At the DFT (r2SCAN) level, ZrAs2 [Pnma] shows a magnetic moment per formula unit of 0.00 μB. At the HSE06+D3 level, CaSb2F12 [P-4m2] shows a magnetic moment per formula unit of 0.00 μB. At the DFT (r2SCAN) level, MnNi4Pd [F-43m] shows a magnetic moment per formula unit of 6.61 μB. At the DFT (PBEsol) level, Mn2PtPd [Pmmm] (remark: not the ground state) shows a magnetic moment per formula unit of 8.87 μB. At the r2SCAN+rVV10 level, HfAs [P63/mmc] shows a magnetic moment per formula unit of 0.00 μB. At the DFT (PBE) level, PtGeSe [Pca21] shows a magnetic moment per formula unit of 0.00 μB. According to DFT (r2SCAN), FeNi15Sb4 [P21/m] (remark: the magnetic order is undecided) has a magnetic moment per formula unit of 5.65 μB. At the DFT (r2SCAN) level, Sr2LaBiO6 [P21/c] shows a magnetic moment per formula unit of 0.00 μB. At the DFT (r2SCAN) level, NdRh2Pt3 [Cmmm] (remark: another spin order may be lower) shows a magnetic moment per formula unit of 2.97 μB. At the PBE+U level, Cs2V2O5F2 [C2/c] shows a magnetic moment per formula unit of 0.00 μB. At the PBE0 level, Ba2Al6O11 [Pnnm] shows a magnetic moment per formula unit of 0.00 μB. According to DFT (r2SCAN), V5C2 [C2/c] has a magnetic moment per formula unit of 0.00 μB. At the r2SCAN+rVV10 level, LaMgBi2 [P4/nmm] shows a magnetic moment per formula unit of 0.4 μB. According to DFT (r2SCAN), CaSeO4 [P-43m] has a magnetic moment per formula unit of 0.00 μB. At the DFT (r2SCAN) level, SrFeSbO6 [P312] shows a magnetic moment per formula unit of 0.00 μB. According to r2SCAN+rVV10, SnNbSe4 [P3m1] (remark: the magnetic order is undecided) has a magnetic moment per formula unit of 0.92 μB. At the HSE06+D3 level, BOF [Cmc21] shows a magnetic moment per formula unit of 0.00 μB. At the PBE+U level, Na3Cr2SbO6 [C2/m] shows a magnetic moment per formula unit of 0.00 μB. According to MS-B86bl, CrCo5 [P4/mmm] (remark: another spin order may be lower) has a magnetic moment per formula unit of 8.04 μB. At the DFT (r2SCAN) level, YCo [Pm-3m] shows a magnetic moment per formula unit of 0.00 μB. According to DFT (PBEsol), Li2NiAlO4 [C2/m] (remark: another spin order may be lower) has a magnetic moment per formula unit of 1.00 μB. According to DFT (r2SCAN), cubic perovskite LaMnO3 has a magnetic moment per formula unit of 4.0 μB. At the r2SCAN+U level, TiGeMoO6 [P-421m] (remark: the magnetic order is undecided) shows a magnetic moment per formula unit of 0.00 μB. According to DFT (PBE), eta-W6Ni6C has a magnetic moment per formula unit of 0.00 μB.